First-principles data

Se on Te's site in CoGeTe (Pbca) (in the growth that favours it most) was studied in r²SCAN with HSE06 band edges, where its formation energy (charge 0, Fermi level at VBM) equals 0.24 eV.